{"formula": "cubic K8BaMg16Ga6F48", "sg": "Fm-3m", "xc": "DFT (r2SCAN)", "energy of formation [eV/atom]": -3.37}
{"formula": "Cmcm tantalum(V) nitride (001)/Cmcm indium(I) bromide (111)", "xc": "r2SCAN+rVV10", "work of separation [J/m²]": 1.11, "shortest distance across [Å]": 2.39, "interface dipole [eV]": -1.31}